First-principles data

Formula & Space group & Case & Theory & Remark & Result & expt. \\
\hline
Lu₄Hf₃O₁₂ & P1̄ & O vacancy, Wyckoff site 2i, x = 0.17, y = 0.43, z = 0.57 & DD-RSH-CAM & - & double donor level (+/2+) above E_v 4.75 eV; double donor level (+/2+) below E_c 2.68 eV; donor level (0/+) above E_v 5.06 eV; donor level (0/+) below E_c 2.38 eV & - \\
antiperovskite Mg3NAs & Pm-3m & - & DFT-PBEsol & - & ΔE_f -0.78 eV/atom & - \\
GaAlNAs & P2221 & (110) surface, 10.7 Å film & HSEsol & doubtful: this k-mesh is coarse for a metal & valence band maximum below the vacuum level 5.21 eV & - \\
MgInAlO₄ & Cmcm & (111) face & DFT-r2SCAN & - & surface energy σ 1.46 J/m^2 & - \\
Ca₂Pt₄GaSn₃ & P4̄m2 & neutral Ca vacancy, 30 atoms per supercell & DFT-HSE06 & - & density of states within about 0.4 eV of the Fermi energy 0.427 states/eV per atom & - \\
TiRhCoGe & R3m & -1.6% (0001) biaxial strain & DFT-r2SCAN & - & total magnetic moment per atom 0.00 μB/atom & - \\
Zn2FeSbO6 & R3 & - & r²SCAN+U & - & average on-site IFC (Zn) 151 N/m; average on-site IFC (Fe) 224 N/m; average on-site IFC (Sb) 560 N/m; average on-site IFC (O) 213 N/m & - \\
CV2 & P-3m1 & +1.2% uniaxial strain along [0001] & DFT-r2SCAN & - & computed band gap 0.00 eV & unstrained VC0.5 (alloy, orthorhombic, Pbcn): band gap 0 eV (a metal, no gap) \\
Nb₃FeB₇ & Cmcm & - & DFT-r2SCAN & - & interband imaginary permittivity ε″ at 0.5 eV 86; interband imaginary permittivity ε″ at 0.75 eV 76; interband imaginary permittivity ε″ at 1 eV 68; interband imaginary permittivity ε″ at 1.25 eV 49; interband imaginary permittivity ε″ at 1.5 eV 36; interband imaginary permittivity ε″ at 2 eV 23 & - \\
In2O3 & Pbcn & Cl on O's site, site 8d at 0.15 0.39 0.4 & r²SCAN with HSE06 band edges & further charges may be stable & donor level (0/+) above E_v 2.46 eV; donor level (0/+) below E_c 0.01 eV & - \\
WRu₅ & Amm2 & - & DFT-r2SCAN & - & reflectance at 450 nm 67 %; reflectance at 550 nm 66 %; reflectance at 633 nm 65 %; reflectance at 650 nm 65 % & - \\
Li₄FeNbTe₂O₁₂ & P1 & - & r²SCAN+U & - & AFM–PM transition temperature T_N 27 K; mean-field estimate of the ordering temperature 50 K; paramagnetic Curie–Weiss temperature -43 K; magnon bandwidth W 5.5 meV; highest magnon speed 3.3 km s⁻¹; slowest magnon speed 0.78 km s⁻¹ & - \\
In2S2Se & Imm2 & - & M06-SX & - & computed band gap 1.41 eV & - \\
IrSn & Pm3̄m & - & OFR2 & - & computed band gap 0.00 eV & - \\
ordered BaMg₀.₅Cd₁.₅Sb₂ & C222 & - & DFT-r2SCAN & - & cell volume per atom 31.1 A^3/atom & - \\
Ni₅AuIn₂ & I4/mmm & - & AM05 & doubtful & spin polarisation of the electronic states near the Fermi level -14.61 % & - \\
Mg₆IrPd₂ & P3̄m1 & - & DFT-HSE06 & - & computed band gap 0.00 eV & - \\
Hf₄CN₃ & I4/mmm & - & DFT-r2SCAN & - & phonon resistivity ρ_ph perpendicular to c at room temperature 11.47 μΩ·cm; ρ_c (phonon-limited, 300 K) 23.43 μΩ·cm; λ_ep 0.544; electron MFP at room temperature 7.691 nm & - \\
Ta₅NiRu₆ & Immm & (112) face, spin-unpolarized & DFT-r2SCAN & - & surface energy σ 2.55 J/m^2 & - \\
K2BP2O8 & I-42d & - & DFT-r2SCAN & - & closest B–O contact distance 1.46 Å; closest P–O contact distance 1.51 Å; closest K–O contact distance 2.77 Å & - \\
glassy (ZrO₂)₀.₆(TiO₂)₀.₄ & - & - & r²SCAN with HSE06's shift & a learned potential made the glass & computed Tauc bandgap E_g 4.22 eV; n(633 nm) 2.274 & - \\
Ca₃Ga₂Al₃ & P6₃/mmc & - & DFT-r2SCAN & - & optical absorption per unit volume of a small spherical particle in water between 400 and 700 nm 16 μm²/μm³; optical absorption per unit volume of a small spherical particle in water between 700 and 1350 nm 4.9 μm²/μm³ & - \\
ThMgPN & P4/nmm & - & DFT-HSE06 & - & total magnetic moment per atom 0.00 μB/atom & - \\
BaGa₆ & P4/mmm & - & optPBE-vdW & - & cell volume per atom 23.5 A^3/atom & - \\